Simulation summary

Within PBEsol, orthorhombic NbPO5 (Pnma) is found to have a cell volume V of 409.8 Å³, a number of formula units Z of 4 and a volume per atom of 14.63 Å³.

Within SevenNet-l3i5 (machine-learned potential), CaMn2Sb2 (calcium manganese antimonide) (P-3m1) is found to have a unit-cell volume of 130.7 Å³ and a number of formula units Z of 1.

Within r2SCAN+rVV10, Cs8CuAu8I16Br7 (P1) is found to have a unit cell volume (40 atoms) of 1530 Å³.

Within r2SCAN, CsTlAg2F6 (cesium thallium silver fluoride) (R3) is found to have a conventional cell volume (hexagonal axes, 30 atoms) of 558.3 Å³.

KRbIn2As2O (Cm) was studied in HSE06, where its volume of the unit cell equals 381.2 Å³, its number of atoms in the cell equals 14 and its volume per atom equals 27.23 Å³.

Within HSEsol, C54 TiSi2 (Fddd) is found to have a volume of the conventional unit cell of 326.6 Å³, a number of formula units Z of 8 and a volume per atom of 13.61 Å³.

RbLiMoO4 (Cm) was studied in r2SCAN, where its cell volume V (14 atoms) equals 261.1 Å³.

HfNiSiH (P-6m2) was studied in PBEsol, where its volume of the conventional unit cell (Z = 1) equals 45.52 Å³.

GeTe (Cmcm) was studied in r2SCAN+rVV10, where its volume of the conventional unit cell (8 atoms) equals 246.5 Å³ and its volume per atom equals 30.82 Å³.

Li3V5O8 (lithium vanadium oxide) (P2/m) was studied in r2SCAN+U, where its conventional cell volume (16 atoms) equals 146.4 Å³ and its volume per atom equals 9.150 Å³.

Within r2SCAN, BaCaAgAu intermetallic (Amm2) is found to have a unit cell volume (8 atoms) of 244.2 Å³ and a volume per atom of 30.53 Å³.

TiMnIrSn (F-43m) was studied in PBE0, where its unit cell volume equals 236.5 Å³ and its number of atoms in the cell equals 16.